Task: estimate the PBEsol result for černýite (copper cadmium tin sulfide).
Answer: unit cell volume 332.1 Å³, number of atoms in the cell 16 and volume per atom 20.76 Å³

Task: estimate the r2SCAN0 result for SrCa26O27 [Fm-3m].
Answer: conventional cell volume 2974 Å³ and number of formula units Z 4